TbWC2 [Pnma] by DFT (r2SCAN) → B_0 218 GPa